Compound; Symmetry; System; Theory; Remark; Result; observed
indium tin telluride (InSnTe); R-3m, no. 166; -; r²SCAN + spin-orbit coupling; The undoped crystal's own electrons and holes change the coefficient by 10 μV/K or more up to 10¹⁸ per cm³ at 300 K, up to 10¹⁹ at 600 K and up to 10¹⁹ at 900 K, and the second set's often at heavier doping and lower temperature too. Those values, of which some even have their sign reversed, hang on the gap, and on giving electrons and holes the same relaxation time. r2SCAN usually makes a gap too narrow. HSE06 gives these bands a gap of 0.20 eV; "intrinsic Seebeck coefficient at room temperature -45 uV/K; intrinsic Seebeck coefficient at 600 K -48 uV/K; intrinsic Seebeck coefficient at 900 K -72 uV/K"; -
plutonium iron silicide (PuFe₂Si₂); C2/m, no. 12; -; r2SCAN meta-GGA; -; mass per unit volume 8.68 g/cm3; -
delta-Pd2Al3; P-3m1; -; r2SCAN meta-GGA; -; minimum optical phonon frequency ω_min at the Γ point (imaginary modes negative) 147.4 cm⁻¹; -
SrCuO2; Cmcm; -; r2SCAN meta-GGA; -; "energy above hull (E_hull) 0.0 meV per atom; cohesive energy of the solid 4.78 eV/atom; mass per unit volume 5.34 g/cm3"; density = 5.32 g/cm³ (single crystal, X-ray density)
intermetallic Y₂CrIr₃; R-3m, no. 166; -; r2SCAN meta-GGA; -; "first-neighbor distance r(Cr–Ir) 2.58 Å; first-neighbor distance r(Y–Ir) 2.98 Å"; -
intermetallic TaNiPt₆; Fmmm, no. 69; -; r2SCAN meta-GGA; -; net magnetization 0.00 μB/atom; -
barium platinum sulfide (Ba₆PtS); R-3, no. 148; -; r2SCAN meta-GGA; -; "cohesive energy of the solid 3.42 eV/atom; mass per unit volume 4.30 g/cm3; spin-orbit-corrected formation energy per atom -0.798 eV/atom"; -
intermetallic TaRh₆Zn₅; Cmmm, no. 65; -; r2SCAN meta-GGA; -; volume 13.7 Å^3/atom; -
barium holmium sulfide (BaHo₂S₄); Pnma, no. 62; -; r²SCAN+rVV10; -; "density-of-states mass of conduction electrons 0.55 mₑ; conduction-band effective DOS at room temperature 1e+19 per cm³; energy separation to the next conduction band 0.31 eV; hole eff. mass 0.98 mₑ; m_dh* 1.4 mₑ; effective density of states for holes at room temperature 4e+19 per cm³"; -
silver vanadium fluoride (AgV₂F₁₂); P-1, no. 2; -; r²SCAN+rVV10; -; E_f -2.64 eV/atom; -
intermetallic Ti₂CuAg₃; P-6m2, no. 187; +1.5% biaxial strain parallel to (11-20); DFT (PBEsol); -; "N(E) within ~0.2 eV of E_F 0.764 states/eV per atom; energy relative to the unstrained structure 4.640 meV per atom; mean in-plane stress σ_∥ (positive = tensile) 3.025 GPa"; -
cubic GaP (110)/orthorhombic Ge₂ON₂ (110) stack; -; -; r²SCAN+rVV10; -; "interfacial work of separation 1.04 J/m²; shortest interatomic distance across the interface 1.74 Å; interfacial dipole -0.0131 eV"; -
Cr (110)–LaInO₃ (100) interface; -; -; r²SCAN+rVV10 with HSE06 band edges; -; Schottky barrier height for electrons 0.57 eV; -
SrAgBr2Cl; P21/m; -; r²SCAN+rVV10; -; ΔE(VB1–VB2) 0.01 eV; -
calcium zinc nickel fluoride (CaZnNiF₆); P4₂nm, no. 102; -; r²SCAN+U; -; "modulus of elasticity in shear 32.2 GPa; E-modulus 87.2 GPa; negative ratio of transverse to axial strain 0.35; mass per unit volume 4.04 g/cm3; K 99.1 GPa; A_U 2.6"; -
intermetallic CsRbPb₂Bi₂; Imm2, no. 44; -; r²SCAN shifted to the HSE06 gap + spin-orbit coupling; -; "index of refraction for a-polarized light (589 nm) 3.15; index of refraction along b at a wavelength of 589 nm 2.62; index of refraction for c-polarized light (589 nm) 3.00"; -